Computed values

Ca3BSbO3 in No. 194; r2SCAN; electron band mass: 0.71 m0
Ti2RuGa3 in P63/mmc; r2SCAN; bare plasma frequency ω_pl: 2.06 eV; Fermi velocity v_F (rms): 2.36 ×10⁵ m/s; bulk resistivity × electron mean free path: 29.8 ×10⁻¹⁶ Ω m²; smallest intraband plasma frequency: 1.52 eV; maximum plasma frequency: 2.84 eV; ρλ product along the best axis: 17.4 ×10⁻¹⁶ Ω m²